Simulation summary

- Cd1 Cs2 S2 (Ibam), -0.8% biaxial strain in the (010) plane: MACE-MPA-0 (machine-learned potential) energy difference ΔE with respect to the unstrained lattice 0.590 meV per atom, average in-plane stress (σxx + σyy)/2 (tensile > 0) -0.329 GPa
- orthorhombic YInO₃, -1.6% biaxial strain in the (010) plane: PBEsol energy difference ΔE with respect to the unstrained lattice 4.959 meV per atom, average in-plane stress (σxx + σyy)/2 (tensile > 0) -3.877 GPa